Al$_{x}$Ga$_{1-x}$As (x = 0.4375)/MgS$_{1-x}$Se$_{x}$ (x = 0.4375) heterostructure, strained to Al$_{0.6875}$Ga$_{0.3125}$As (110) by HSE06 + spin-orbit coupling => valence band offset ΔE$_{v}$ (positive if lower in MgS$_{0.5625}$Se$_{0.4375}$) 2.09 eV, calculated band gap E$_{g}$ of Al$_{0.4375}$Ga$_{0.5625}$As 1.90 eV, calculated band gap E$_{g}$ of MgS$_{0.5625}$Se$_{0.4375}$ 3.90 eV
germanium/gallium arsenide heterostructure, strained to GaAs (110) by HSE06 + spin-orbit coupling => valence band offset ΔE$_{v}$ (positive if lower in GaAs) 0.583 eV, calculated band gap E$_{g}$ of Ge 0.711 eV, calculated band gap E$_{g}$ of GaAs 1.304 eV [measured: the interface of GaAs with Ge: valence band offset 0.55 eV (in size, single crystal, approximate, non-degenerate Ge on non-degenerate GaAs, from heterojunction electrical characteristics)]
Ba$_{x}$Ca$_{1-x}$HfO$_{3}$ (x = 0.5)/potassium tantalate heterostructure, strained to GdScO$_{3}$ (001) by a dielectric-dependent hybrid + spin-orbit coupling => valence band offset ΔE$_{v}$ (positive if lower in KTaO$_{3}$) -0.081 eV, calculated band gap E$_{g}$ of Ba$_{0.5}$Ca$_{0.5}$HfO$_{3}$ 5.859 eV, calculated band gap E$_{g}$ of KTaO$_{3}$ 3.798 eV
SrZr$_{x}$Hf$_{1-x}$O$_{3}$ (x = 0.25)/strontium stannate heterostructure, strained to SrSnO$_{3}$ (001) by a dielectric-dependent hybrid + spin-orbit coupling => valence band offset ΔE$_{v}$ (positive if lower in SrSnO$_{3}$) 0.131 eV, calculated band gap E$_{g}$ of SrZr$_{0.25}$Hf$_{0.75}$O$_{3}$ 6.240 eV, calculated band gap E$_{g}$ of SrSnO$_{3}$ 4.281 eV
β-Al1.5In0.25Ga0.25O3/β-Al0.75In0.25GaO3 on β-Ga2O3(010) by a dielectric-dependent hybrid + spin-orbit coupling (remark: this method failed a lab check: barrier for holes) => valence band offset ΔE$_{v}$ (positive if lower in β-Al$_{0.75}$In$_{0.25}$GaO$_{3}$) -0.170 eV
β-Ga$_{2}$O$_{3}$/β-(Al$_{x}$Ga$_{1-x}$)$_{2}$O$_{3}$ (x = 0.375) heterostructure, strained to β-Al$_{0.5}$Ga$_{1.5}$O$_{3}$ (001) by a dielectric-dependent hybrid + spin-orbit coupling (remark: this method failed a lab check: barrier for holes) => valence band offset ΔE$_{v}$ (positive if lower in β-Al$_{0.75}$Ga$_{1.25}$O$_{3}$) 0.052 eV
K$_{x}$Ag$_{1-x}$NbO$_{3}$ (x = 0.5)/potassium niobate heterostructure, strained to SrTiO$_{3}$ (001) by a dielectric-dependent hybrid + spin-orbit coupling => valence band offset ΔE$_{v}$ (positive if lower in KNbO$_{3}$) 0.515 eV, calculated band gap E$_{g}$ of K$_{0.5}$Ag$_{0.5}$NbO$_{3}$ 2.588 eV, calculated band gap E$_{g}$ of KNbO$_{3}$ 2.983 eV
β-Ga$_{2}$O$_{3}$/β-Al$_{0.25}$In$_{0.25}$Ga$_{1.5}$O$_{3}$ heterostructure, strained to β-Al$_{0.25}$In$_{0.25}$Ga$_{1.5}$O$_{3}$ (010) by a dielectric-dependent hybrid + spin-orbit coupling (remark: this method failed a lab check: barrier for holes) => valence band offset ΔE$_{v}$ (positive if lower in β-Al$_{0.25}$In$_{0.25}$Ga$_{1.5}$O$_{3}$) -0.004 eV
Hg$_{x}$Zn$_{1-x}$S (x = 0.375)/In$_{x}$Ga$_{1-x}$P (x = 0.375) heterostructure, strained to Ge (110) by HSE06 + spin-orbit coupling => valence band offset ΔE$_{v}$ (positive if lower in In$_{0.375}$Ga$_{0.625}$P) -0.616 eV, calculated band gap E$_{g}$ of Hg$_{0.375}$Zn$_{0.625}$S 1.799 eV, calculated band gap E$_{g}$ of In$_{0.375}$Ga$_{0.625}$P 1.941 eV
β-Al$_{0.75}$In$_{0.5}$Ga$_{0.75}$O$_{3}$/β-(Al$_{x}$Ga$_{1-x}$)$_{2}$O$_{3}$ (x = 0.125) heterostructure, strained to β-Ga$_{2}$O$_{3}$ ($\bar{2}$01) by a dielectric-dependent hybrid + spin-orbit coupling (remark: this method failed a lab check: barrier for holes) => valence band offset ΔE$_{v}$ (positive if lower in β-Al$_{0.25}$Ga$_{1.75}$O$_{3}$) 0.322 eV
sodium niobate/YSc$_{x}$In$_{1-x}$O$_{3}$ (x = 0.25) heterostructure, strained to NaNbO$_{3}$ (001) by a dielectric-dependent hybrid + spin-orbit coupling => valence band offset ΔE$_{v}$ (positive if lower in YSc$_{0.25}$In$_{0.75}$O$_{3}$) -0.442 eV, calculated band gap E$_{g}$ of NaNbO$_{3}$ 3.531 eV, calculated band gap E$_{g}$ of YSc$_{0.25}$In$_{0.75}$O$_{3}$ 5.511 eV
Si$_{1-x}$Ge$_{x}$ (x = 0.875)/GaP$_{1-x}$Sb$_{x}$ (x = 0.3125) heterostructure, strained to Ge (110) by HSE06 + spin-orbit coupling => valence band offset ΔE$_{v}$ (positive if lower in GaP$_{0.6875}$Sb$_{0.3125}$) 0.335 eV, calculated band gap E$_{g}$ of Si$_{0.125}$Ge$_{0.875}$ 0.767 eV, calculated band gap E$_{g}$ of GaP$_{0.6875}$Sb$_{0.3125}$ 1.476 eV
In$_{0.375}$Al$_{0.3125}$Ga$_{0.3125}$P/Al$_{0.1875}$Ga$_{0.8125}$As$_{0.375}$P$_{0.625}$ heterostructure, strained to GaAs (001) by HSE06 + spin-orbit coupling => valence band offset ΔE$_{v}$ (positive if lower in Al$_{0.1875}$Ga$_{0.8125}$As$_{0.375}$P$_{0.625}$) -0.360 eV, calculated band gap E$_{g}$ of In$_{0.375}$Al$_{0.3125}$Ga$_{0.3125}$P 2.097 eV, calculated band gap E$_{g}$ of Al$_{0.1875}$Ga$_{0.8125}$As$_{0.375}$P$_{0.625}$ 1.756 eV
NaTa$_{x}$Nb$_{1-x}$O$_{3}$ (x = 0.5)/K$_{0.5}$Na$_{0.5}$Ta$_{0.75}$Nb$_{0.25}$O$_{3}$ heterostructure, strained to SrTiO$_{3}$ (001) by a dielectric-dependent hybrid + spin-orbit coupling => valence band offset ΔE$_{v}$ (positive if lower in K$_{0.5}$Na$_{0.5}$Ta$_{0.75}$Nb$_{0.25}$O$_{3}$) -0.121 eV, calculated band gap E$_{g}$ of NaTa$_{0.5}$Nb$_{0.5}$O$_{3}$ 3.915 eV, calculated band gap E$_{g}$ of K$_{0.5}$Na$_{0.5}$Ta$_{0.75}$Nb$_{0.25}$O$_{3}$ 3.713 eV